We ran PBEsol on TiNb2Mo3 (space group Cmmm) and found that its energy of formation is -0.10 eV/atom.